PET-OMAD-S (machine-learned potential) predicts that Sc2Tl2SSe3 (space group P3m1) has a conventional cell volume of 193.3 Å³ and a number of atoms in the cell of 8.
DFT-HSE06 predicts that Ti2Pt2Ni2InAl (space group P-4m2) has a conventional cell volume (8 atoms) of 116.8 Å³.
r2SCAN+rVV10 gives KCrP2Se5S2 (space group C2) a conventional cell volume (22 atoms) of 577.5 Å³ and a volume per atom of 26.25 Å³.
DFT-PBE gives ZrPd5 (space group F-43m) a conventional cell volume of 399.0 Å³, a number of formula units Z of 4 and a volume per atom of 16.62 Å³.
vdW-DF-cx predicts that Na2BaBi3TcO13 (space group P-3) has a conventional cell volume (40 atoms) of 645.6 Å³.
DFT-PBEsol gives ordered MgIn0.8Al0.2 (space group P4/mmm) a conventional cell volume (10 atoms) of 217.7 Å³.
DFT-r2SCAN gives Ta4NiGe (space group P4/mcc) a conventional cell volume of 193.7 Å³ and a number of formula units Z of 2.
r2SCAN+rVV10 gives NbBi2Sb (space group Cm) a conventional cell volume of 1176 Å³ and a number of formula units Z of 10.
DFT-r2SCAN predicts that Mn3Ga5 (space group Pmmm) has a conventional cell volume of 117.6 Å³ and a number of atoms in the cell of 8.
DFT-r2SCAN gives RuPtGa2 (space group Fm-3m) a conventional cell volume of 223.8 Å³ and a number of formula units Z of 4.
r2SCAN+U+rVV10 predicts that NH4FeBr3 (space group P1) has a conventional cell volume (18 atoms) of 295.9 Å³ and a volume per atom of 16.44 Å³.
DFT-r2SCAN predicts that K2BeO2 (space group I4/mmm) has a conventional cell volume of 181.1 Å³, a number of atoms in the cell of 10 and a volume per atom of 18.11 Å³.
DFT-PBEsol gives Sc4Ag2CuAl (space group R-3m) a conventional cell volume (hexagonal axes, Z = 3) of 447.4 Å³ and a volume per atom of 18.64 Å³.
AM05 predicts that cubic CaSiO3 perovskite (space group Pm-3m) has a conventional cell volume (Z = 1) of 45.89 Å³.
DFT-r2SCAN gives CaAg4In (space group F-43m) a conventional cell volume (Z = 4) of 490.1 Å³ and a volume per atom of 20.42 Å³.
optB86b-vdW predicts that Ti2Ru2NiCuAl2 (space group P-4m2) has a conventional cell volume of 108.2 Å³ and a number of atoms in the cell of 8.
DFT-HSE06 predicts that Pt3Al (space group Pm-3m) has a conventional cell volume of 58.38 Å³, a number of formula units Z of 1 and a volume per atom of 14.59 Å³.
DFT-PBE predicts that NdZnSbO (space group P4/nmm) has a conventional cell volume of 169.5 Å³ and a number of atoms in the cell of 8.
MACE-MPA-0 (machine-learned potential) predicts that WMoAl10 (space group P312) has a conventional cell volume of 181.7 Å³, a number of formula units Z of 1 and a volume per atom of 15.14 Å³.
PET-OMAD-S (machine-learned potential) predicts that Ti2W2CN (space group I-4m2) has a conventional cell volume of 146.0 Å³ and a number of atoms in the cell of 12.
DFT-PBE gives K2NiF4-type Ba2SnO4 a conventional cell volume (14 atoms) of 244.7 Å³ and a volume per atom of 17.48 Å³.
DFT-PBE predicts that Mn3Pd9B5 (space group P-62m) has a conventional cell volume of 214.9 Å³, a number of atoms in the cell of 17 and a volume per atom of 12.64 Å³.
DFT-r2SCAN gives CaZn3S4 (space group Amm2) a conventional cell volume of 354.9 Å³, a number of formula units Z of 2 and a volume per atom of 22.18 Å³.
DFT-r2SCAN gives SrAuGa4 (space group Cmcm) a conventional cell volume of 487.9 Å³ and a number of atoms in the cell of 24.